CaYPuO$_6$ in #163 by r²SCAN+U => field gradient Vzz (Ca) 1.29 ×10²¹ V/m², field gradient's asymmetry (Ca) 0.00, quadrupole coupling size (Ca) 1.28 MHz, highest NQR line (Ca) 0.274 MHz, field gradient Vzz (Y) 9.30 ×10²¹ V/m², field gradient's asymmetry (Y) 0.00
Chevrel-phase Mo$_3$Te$_4$ by r2SCAN => field gradient Vzz (Mo) 2.70 ×10²¹ V/m², field gradient's asymmetry (Mo) 0.26, quadrupole coupling size (Mo) 1.44 MHz, highest NQR line (Mo) 0.425 MHz
Rb2Am3O6 in C2/m by r2SCAN => field gradient Vzz (Rb) -7.96 ×10²¹ V/m², field gradient's asymmetry (Rb) 0.02, quadrupole coupling size (Rb) 25.7 MHz, highest NQR line (Rb) 12.8 MHz
Ca2ZrPt3Ge4 in P-4m2 by r2SCAN => field gradient Vzz (Ca) 1.22 ×10²¹ V/m², field gradient's asymmetry (Ca) 0.55, quadrupole coupling size (Ca) 1.21 MHz, highest NQR line (Ca) 0.250 MHz, field gradient Vzz (Zr) 2.46 ×10²¹ V/m², field gradient's asymmetry (Zr) 0.00
Gd3NiGa5 in P-62m by r2SCAN => field gradient Vzz (Gd) -10.3 ×10²¹ V/m², field gradient's asymmetry (Gd) 0.04, quadrupole coupling size (Gd) 315 MHz, highest NQR line (Gd) 158 MHz, field gradient Vzz (Ni) 3.10 ×10²¹ V/m², field gradient's asymmetry (Ni) 0.02
Sc2Hf2Sn2N in I4/mmm by r2SCAN => field gradient Vzz (Sc) -3.29 ×10²¹ V/m², field gradient's asymmetry (Sc) 0.00, quadrupole coupling size (Sc) 17.5 MHz, highest NQR line (Sc) 3.75 MHz, field gradient Vzz (Hf) -42.6 ×10²¹ V/m², field gradient's asymmetry (Hf) 0.10
HfZrTiNi$_3$PdAs$_4$ in #6 by r2SCAN => field gradient Vzz (Hf) -12.6 ×10²¹ V/m², field gradient's asymmetry (Hf) 1, quadrupole coupling size (Hf) 1027 MHz, highest NQR line (Hf) 197 MHz, field gradient Vzz (Zr) -3.36 ×10²¹ V/m², field gradient's asymmetry (Zr) 0.18
OsBr$_6$Cl in #15 by r²SCAN+rVV10 => field gradient Vzz (Cl) 52.7 ×10²¹ V/m², field gradient's asymmetry (Cl) 0.05, quadrupole coupling size (Cl) 104 MHz, highest NQR line (Cl) 52.1 MHz
BaPb$_2$TeO$_6$ in #14 by r2SCAN => field gradient Vzz (Ba) -19.1 ×10²¹ V/m², field gradient's asymmetry (Ba) 0.39, quadrupole coupling size (Ba) 109 MHz, highest NQR line (Ba) 55.9 MHz, field gradient Vzz (Pb) -26.4 ×10²¹ V/m², field gradient's asymmetry (Pb) 0.58
Sr$_2$ZnIn$_2$ in #38 by r2SCAN => field gradient Vzz (Zn) 6.16 ×10²¹ V/m², field gradient's asymmetry (Zn) 0.74, quadrupole coupling size (Zn) 18.2 MHz, highest NQR line (Zn) 5.02 MHz
Li$_2$MgHgF$_8$ in #65 by r2SCAN => field gradient Vzz (Li) 0.076 ×10²¹ V/m², quadrupole coupling size (Li) 0.074 MHz, highest NQR line (Li) 0.038 MHz, field gradient Vzz (Mg) -2.59 ×10²¹ V/m², field gradient's asymmetry (Mg) 0.42
HfPdAu$_6$ in #12 by r2SCAN => field gradient Vzz (Hf) 6.80 ×10²¹ V/m², field gradient's asymmetry (Hf) 0.46, quadrupole coupling size (Hf) 554 MHz, highest NQR line (Hf) 116 MHz, field gradient Vzz (Pd) -1.74 ×10²¹ V/m²
Ni$_7$SnAs$_2$ in #139 by r2SCAN => field gradient Vzz (Sn) -3.16 ×10²¹ V/m², field gradient's asymmetry (Sn) 0.00, field gradient Vzz (As) 2.31 ×10²¹ V/m², field gradient's asymmetry (As) 0.00, quadrupole coupling size (As) 17.4 MHz, highest NQR line (As) 8.69 MHz
CdZnS$_2$ in #26 by r2SCAN => field gradient Vzz (Cd) -2.55 ×10²¹ V/m², field gradient's asymmetry (Cd) 0.01, field gradient Vzz (Zn) 0.87 ×10²¹ V/m², field gradient's asymmetry (Zn) 0.67, quadrupole coupling size (Zn) 2.55 MHz, highest NQR line (Zn) 0.714 MHz
MnWO4 in I-4m2 by r²SCAN+U => field gradient Vzz (Mn) 6.17 ×10²¹ V/m², field gradient's asymmetry (Mn) 0.00, quadrupole coupling size (Mn) 49.2 MHz, highest NQR line (Mn) 14.8 MHz, field gradient Vzz (W) -24.2 ×10²¹ V/m², field gradient's asymmetry (W) 0.00
Ni$_2$SnAs in #59 by r2SCAN => field gradient Vzz (As) 2.95 ×10²¹ V/m², field gradient's asymmetry (As) 0.81, quadrupole coupling size (As) 22.2 MHz, highest NQR line (As) 12.3 MHz
RhPt$_2$Ge$_4$ in #166 by r2SCAN => field gradient Vzz (Rh) -7.72 ×10²¹ V/m², field gradient's asymmetry (Rh) 0.00
Y$_4$GaTeS$_2$ in #10 by r2SCAN => field gradient Vzz (Ga) 7.47 ×10²¹ V/m², field gradient's asymmetry (Ga) 0.07, quadrupole coupling size (Ga) 30.9 MHz, highest NQR line (Ga) 15.5 MHz, field gradient Vzz (Te) 6.53 ×10²¹ V/m², field gradient's asymmetry (Te) 0.05
Nb8Al in Fmmm by r2SCAN => field gradient Vzz (Al) 0.39 ×10²¹ V/m², field gradient's asymmetry (Al) 0.61, quadrupole coupling size (Al) 1.40 MHz, highest NQR line (Al) 0.394 MHz
CrTiNbO6 in P42nm by r²SCAN+U => field gradient Vzz (Cr) 0.79 ×10²¹ V/m², field gradient's asymmetry (Cr) 0.20, quadrupole coupling size (Cr) 2.87 MHz, highest NQR line (Cr) 1.45 MHz, field gradient Vzz (Ti) -1.75 ×10²¹ V/m², field gradient's asymmetry (Ti) 0.48
AgAsSe in P21 by r2SCAN => field gradient Vzz (Ag) -10.2 ×10²¹ V/m², field gradient's asymmetry (Ag) 0.87, field gradient Vzz (As) -14.5 ×10²¹ V/m², field gradient's asymmetry (As) 0.96, quadrupole coupling size (As) 109 MHz, highest NQR line (As) 62.4 MHz
CoRuRh$_6$ in #123 by r2SCAN => field gradient Vzz (Co) 5.04 ×10²¹ V/m², field gradient's asymmetry (Co) 0.00, quadrupole coupling size (Co) 51.2 MHz, highest NQR line (Co) 11.0 MHz, field gradient Vzz (Ru) 0.55 ×10²¹ V/m², field gradient's asymmetry (Ru) 0.00
KCo(HCO$_2$)$_3$ in #15 by r²SCAN+U => field gradient Vzz (K) 2.83 ×10²¹ V/m², field gradient's asymmetry (K) 0.05, quadrupole coupling size (K) 4.13 MHz, highest NQR line (K) 2.07 MHz, field gradient Vzz (Co) 10.1 ×10²¹ V/m², field gradient's asymmetry (Co) 0.14
La$_5$Sn$_3$Se in #193 by r2SCAN => field gradient Vzz (Sn) 10.3 ×10²¹ V/m², field gradient's asymmetry (Sn) 0.05, field gradient Vzz (Se) -2.48 ×10²¹ V/m², field gradient's asymmetry (Se) 0.00